DFT results

Q: What does r2SCAN give for CsSnSb (cesium tin antimonide) (space group P3m1, no. 156)?
A: The density is 4.943 g/cm³, the mean distance to the nearest neighbour is 3.238 Å, the lattice constant a is 4.528 Å, the lattice constant c is 7.065 Å and the mean distance from the Cs site to its 6 nearest neighbours is 3.868 Å.

Task: estimate the r2SCAN result for rhombohedral YOF (space group R-3m).
Answer: density 5.23 g/cm³, energy above competing phases -28 meV/atom and cohesive energy 6.82 eV/atom
Experiment gives it a density of 5.23 g/cm³ (rhombohedral, powder, X-ray density, X-ray diffraction).

Q: What does r2SCAN give for MnAl3Ge (manganese aluminum germanide) (space group P2_1, no. 4)?
A: The density is 4.61 g/cm³, the energy above competing phases is 93 meV/atom, the cohesive energy is 3.66 eV/atom and the states at Fermi level is 0.24 per eV per atom.

Q: What does r2SCAN give for Ti2WSi6 (titanium tungsten silicide) (space group C222, no. 21)?
A: The density is 6.04 g/cm³, the energy above competing phases is 4 meV/atom, the cohesive energy is 5.50 eV/atom and the states at Fermi level is 0.25 per eV per atom.